CsTl3Cl4 in Cmmm was studied in r2SCAN+rVV10, where its energy separation ΔE to the next valence band equals 0.29 eV.
Within r2SCAN, Nb4GeC2Sb in P-6m2 is found to have a shortest Nb–C distance of 2.21 Å, a shortest Nb–Ge distance of 2.72 Å and a shortest Nb–Sb distance of 2.90 Å.
Within r2SCAN, CaPb2PtO6 in Cmmm is found to have a 2p-projected electron count per O site in the occupied bands of 5.0 and a mean energy of the filled oxygen 2p states measured from the Fermi level of -3.78 eV.
Within r2SCAN, CaCu2Sb2 in P4/nmm is found to have an interband ε2 at 3 eV of 18 and an interband ε2 at 5 eV of 6.4.
Cd2OSe in Cmc21 was studied in r2SCAN, where its interband ε2 at 3 eV equals 2.6 and its interband ε2 at 5 eV equals 5.6.
Mg2GaSn in I4/mmm was studied in LDA (remark: without LO-TO splitting), where its highest Γ-point phonon frequency equals 228 1/cm.
Within GFN1-xTB (tight binding), In2Al4P5As in P3m1 (remark: without LO-TO splitting) is found to have a highest Γ-point phonon frequency of 428 1/cm.
Within r2SCAN+rVV10, P-421m BaTe3(101) on I4/mcm SrS2(100) is found to have a work of separation of 0.526 J/m2, a shortest distance across the interface of 3.01 Å and an interfacial dipole energy of -0.0441 eV.
Within r2SCAN, Mg2ZnAs2 in P3m1 is found to have a high-frequency dielectric constant of 10.8, a lattice contribution to the permittivity ε_latt of 15.3, an index of refraction of 3.29, a Δn of 0.072, an optical reflectivity at photon energies below Eg of 0.285 and an electronic polarizability volume of 18.3 Å³ per formula unit.
Within HSE06 + SOC, hole transport in CaGaSbO5 in C2/c is found to have a (S²σ/τ)_max at room temperature of 13 ×10¹⁰ W/(m K² s), a (S²σ/τ)_max at T = 600 K of 22 ×10¹⁰ W/(m K² s) and a (S²σ/τ)_max at T = 900 K of 25 ×10¹⁰ W/(m K² s).
Within r2SCAN, MgSc2HfN4 in P2/m is found to have an energy separation ΔE to the next valence band of 0.00 eV.
Within HSE06 + SOC, holes in BaAl2Te4 in P4/nbm is found to have a S (900 K, doping 1e+18 cm⁻³) of 666 uV/K, a S (900 K, doping 1e+19 cm⁻³) of 468 uV/K, a S (900 K, doping 1e+20 cm⁻³) of 275 uV/K and a S (900 K, doping 1e+21 cm⁻³) of 97 uV/K.